First-principles data

Calculations on Sc2CI2 in R-3m (carriers: electrons, level: amset-hse06, length: 12, thickness: 3, oxide: 0.7, gates: 2, supply: 0.6, off: -8, mobility: 40) with HSE06 hybrid DFT yield a rate at which polar phonons scatter the channel's electrons of 44.5 per ps.